DFT results

compound; symmetry; theory; result
InAl3Sb4; P-43m; GW (G0W0 from PBE); calculated smallest direct gap 1.417 eV
NaCaP; Amm2; r²SCAN; static permittivity behind the polarons 17.5